Calculated properties

a HfS2/GeSe van der Waals heterostructure was studied in HSE06 with r2SCAN's spin-orbit shift (remark: unreliable, as it has next to no gap), where its calculated band gap of GeSe equals 1.819 eV and its calculated band gap of HfS2 equals 2.007 eV.
Within HSE06 with r2SCAN's spin-orbit shift, CdI2 on WSi2N4 is found to have a calculated band gap of WSi2N4 of 2.73 eV and a calculated band gap of CdI2 of 3.12 eV.